Calculations on Fr2Np(AsO4)2 (I41/amd) with r2SCAN+U yield a volume of the conventional unit cell (Z = 4) of 993.2 Å³. With r2SCAN+SOC, we obtain for Ru₃Ta₂Zr (P4/mmm) a conventional cell volume (6 atoms) of 98.56 Å³.